Calculated properties

Sc₄Zn₃Sn (R-3m, rhombohedral) by r2SCAN => width of hyperbolic range 0.00 eV, mean interband ε2 from 800 to 2500 nm 23
MnGaO3 (Cmcm) by r2SCAN+U => elastic constant (C44) 98.9 GPa, elastic constant (C55) 88.5 GPa, elastic constant (C66) 42.5 GPa
hexagonal BN(0001)/TeO₂(101) stack by r2SCAN+rVV10 => work of separation 0.310 J/m², shortest distance across 3.09 Å, interface dipole -0.207 eV
Hf₂IrZn (P4/mmm, tetragonal), 193Ir Mössbauer parameters by r2SCAN => isomer shift against Ir metal (Ir) 1.57 mm/s
Y₄Si₂O₇S₃ (I4₁/amd, tetragonal), self-localized electron by r2SCAN (remark: no self-trapped carrier was found) => trapping energy 0.00 eV
Hf6O (R-3), (11-23) surface by r2SCAN => surface energy 1.97 J/m²
MgMoF₆ (P-31c, trigonal), +1.6% biaxial strain in the (0001) plane, other dimensions held by CHGNet 0.3.0 (machine-learned potential) => energy relative to the unstrained cell 1.388 meV/atom, mean in-plane stress, positive in tension 0.901 GPa
Cd₂AuGaTe₄ (I-42m, tetragonal) by r2SCAN+rVV10 => electron effective mass 0.06 electron masses
La₂Pd₃AlSn₄ (P-4m2, tetragonal) by r2SCAN => states at Fermi level with spin-orbit coupling 0.36 per eV per atom
SrZn₂Sb₂ (P-3m1, trigonal), Zn-on-Sb antisite defect, in the growth that favours it most by r2SCAN+rVV10 with HSE06 band edges => formation energy with Fermi level at valence band top (charge +1) 1.93 eV, formation energy with Fermi level at valence band top (charge 0) 2.04 eV, formation energy with Fermi level at valence band top (charge -1) 2.24 eV, formation energy with Fermi level at valence band top (charge -2) 2.81 eV
hafnium tetrafluoride (P4₂/m, tetragonal) by r2SCAN => gap slope with pressure 16.4 meV/GPa, theoretical gap slope with log volume -1.87 eV, theoretical least direct gap slope with log volume -1.89 eV, hydrostatic bulk modulus 114 GPa
hcp Eu (P63/mmc) by r2SCAN => electrons outside the atoms per formula unit 0.03